DFT results

With r2SCAN, we obtain for K₂MgGe₄ [Fddd, orthorhombic] a volume of 33.0 Å³ per atom.
With r²SCAN+rVV10, we obtain for Ga₂AlTe₃ [C2/m, monoclinic] a volume of 30.8 Å³ per atom.
Calculations on HfTiSi2 [P4/mmm] with PET-OMat-S (machine-learned potential) yield a volume of 18.0 Å³ per atom.
Calculations on Mo₃Si₄ [I4/mmm, tetragonal] with r²SCAN+rVV10 yield a volume of 13.6 Å³ per atom.
With SevenNet-0 (machine-learned potential), we obtain for Hf₂Ge [I4/mcm, tetragonal] (9 GPa) a volume of 18.4 Å³ per atom.
With r²SCAN+U, we obtain for MnTa₃O₅ [P1̄, triclinic] a volume of 12.4 Å³ per atom.
With PBE, we obtain for Eu(OH)2 [Pnma] a volume of 11.9 Å³ per atom.
Calculations on W₂MnFe [P4/mmm, tetragonal] with r2SCAN yield a volume of 13.8 Å³ per atom.